DFT results

According to r2SCAN, LaIr$_4$B$_4$ (P4$_2$/n) has an ε$_2$ at 3 eV excluding the intraband (Drude) term of 15 and an ε$_2$ at 5 eV excluding the intraband (Drude) term of 10. At the r2SCAN level, ZnPdRh$_2$O$_6$ (Cmmm) shows an ε$_2$ at 3 eV excluding the intraband (Drude) term of 8.3 and an ε$_2$ at 5 eV excluding the intraband (Drude) term of 7.8. At the r2SCAN level, Mg2Pd3Si (R-3m) shows an ε$_2$ at 0.5 eV excluding the intraband (Drude) term of 77, an ε$_2$ at 0.75 eV excluding the intraband (Drude) term of 62, an ε$_2$ at 1 eV excluding the intraband (Drude) term of 46, an ε$_2$ at 1.25 eV excluding the intraband (Drude) term of 34, an ε$_2$ at 1.5 eV excluding the intraband (Drude) term of 36 and an ε$_2$ at 2 eV excluding the intraband (Drude) term of 16. According to r2SCAN, LaIrGa (Pnma) has an ε$_2$ at 3 eV excluding the intraband (Drude) term of 14 and an ε$_2$ at 5 eV excluding the intraband (Drude) term of 11. According to r2SCAN, La$_4$Ir$_2$Sn (Cmcm) has an ε$_2$ at 3 eV excluding the intraband (Drude) term of 15 and an ε$_2$ at 5 eV excluding the intraband (Drude) term of 8.6. At the r2SCAN level, Zr$_4$NiAg (P4/mcc) shows an ε$_2$ at 0.5 eV excluding the intraband (Drude) term of 127, an ε$_2$ at 0.75 eV excluding the intraband (Drude) term of 75, an ε$_2$ at 1 eV excluding the intraband (Drude) term of 57, an ε$_2$ at 1.25 eV excluding the intraband (Drude) term of 39, an ε$_2$ at 1.5 eV excluding the intraband (Drude) term of 30 and an ε$_2$ at 2 eV excluding the intraband (Drude) term of 17. According to r2SCAN, TiCoNiGe (I$\bar{4}$m2) has an ε$_2$ at 0.5 eV excluding the intraband (Drude) term of 22, an ε$_2$ at 0.75 eV excluding the intraband (Drude) term of 22, an ε$_2$ at 1 eV excluding the intraband (Drude) term of 22, an ε$_2$ at 1.25 eV excluding the intraband (Drude) term of 21, an ε$_2$ at 1.5 eV excluding the intraband (Drude) term of 23 and an ε$_2$ at 2 eV excluding the intraband (Drude) term of 23. At the r2SCAN level, La$_2$Ni$_2$Cu (P4/mbm) shows an ε$_2$ at 0.5 eV excluding the intraband (Drude) term of 86, an ε$_2$ at 0.75 eV excluding the intraband (Drude) term of 49, an ε$_2$ at 1 eV excluding the intraband (Drude) term of 43, an ε$_2$ at 1.25 eV excluding the intraband (Drude) term of 30, an ε$_2$ at 1.5 eV excluding the intraband (Drude) term of 27 and an ε$_2$ at 2 eV excluding the intraband (Drude) term of 22.